Zr3MoN4 (space group Pmm2, #25); PET-OMat-S (machine-learned potential); cell volume (Z = 1) 92.11 Å³
Rb7TeCl5 (space group Cmcm, #63); r2SCAN+rVV10; unit cell volume 1983 Å³; number of formula units Z 4